Calculated properties

Formula, Symmetry, Method, Averaged Er self-IFC [N/m], Averaged Fe self-IFC [N/m], Averaged B self-IFC [N/m]
tetragonal ErFe2B2, #139, r2SCAN, 194, 246, 140